DFT results

ThAu2Si2 (space group I4/mmm) / r²SCAN / EFG asymmetry parameter η at the Th site 0.00 / EFG asymmetry parameter η at the Si site 0.00
MgSi2B12 (space group Pnma, orthorhombic), silicon vacancy defect, site 4c at 0.08 0.25 0.87, in the growth that favours it most / r2SCAN with HSE06 band edges / formation energy (charge -4, Fermi level at VBM) 12.40 eV
Hf3Pd4P4 (space group Pm, monoclinic) / HSE06 / computed band-gap energy 0.00 eV
HfNbSe2Te2 (space group P-3m1, trigonal) / r2SCAN+rVV10 / average volume per atom 26.2 Å³ per atom
ordered Ge0.3125Si0.6875 (space group Cm, monoclinic), silicon vacancy defect, site 2a at 1.0 0 0.5 / r2SCAN with HSE06 band edges / ε(0/-) − Ev 0.58 eV / Ec − ε(0/-) 0.47 eV / ε(-/2-) − Ev 0.92 eV / Ec − ε(-/2-) 0.13 eV
AuAsO4 (space group C2/c, monoclinic), at 300 K / r²SCAN / phonon frequency at which cumulative κ_lat reaches 50% of the total 45 cm-1 / phonon frequency at which cumulative κ_lat reaches 90% of the total 173 cm-1
SrY2F8 (space group C2) / r²SCAN / computed minimum direct band gap 7.48 eV
Ta5Ga3 (space group I4/mcm) / r²SCAN / volume-normalized absorption cross section of a small nanosphere in water (400–700 nm) 11 μm²/μm³ / volume-normalized absorption cross section of a small nanosphere in water (700–1350 nm) 4.8 μm²/μm³
BiRuO4 (space group Pc, monoclinic), at 300 K / r²SCAN / grain-interior phonon thermal conductivity parallel to a at 100 nm grain size 1.3 W/mK / b-axis lattice thermal conductivity of a single 100 nm grain 1.7 W/mK / lattice contribution to the thermal conductivity along c within one grain of size 100 nm 2.8 W/mK
HgInSb2 (space group R-3m, rhombohedral) / the relaxation of a second structure type (r2SCAN+rVV10) / DFT band gap in the chalcopyrite structure 0.00 eV
Sr4Zn3F14 (space group P-62m, hexagonal), CB electrons / HSE06 + spin-orbit coupling / Seebeck coefficient at 900 K and a carrier concentration of 1e+18 cm⁻³ -562 μV K⁻¹ / Seebeck coefficient at 900 K and a carrier concentration of 1e+19 cm⁻³ -364 μV K⁻¹ / Seebeck coefficient at 900 K and a carrier concentration of 1e+20 cm⁻³ -178 μV K⁻¹
Na5AuO2Se (space group P4/mmm, tetragonal) / r²SCAN / EFG tensor eigenvalue Vzz for O 10.3 ×10²¹ V/m² / EFG asymmetry parameter η at the O site 0.00 / magnitude of e²qQ/h at the O site 6.38 MHz / highest nuclear quadrupole resonance frequency of oxygen 1.91 MHz / EFG tensor eigenvalue Vzz for Se 2.89 ×10²¹ V/m² / EFG asymmetry parameter η at the Se site 0.00
Sc8SiSe4S3 (space group R-3m, rhombohedral) / HSE06 / computed band-gap energy 0.00 eV
FeCo5Pt12 (space group Cmmm, orthorhombic) / r²SCAN / net magnetic moment μ 0.97 μB per atom
AsTe (space group P-1) / r2SCAN+rVV10 / real part ε1 of the complex permittivity for 633 nm light 15 / imaginary part of the dielectric constant at a wavelength of 633 nm 14
CsBaBi2 (space group P4/mmm, tetragonal) / r²SCAN / net magnetic moment μ 0.00 μB per atom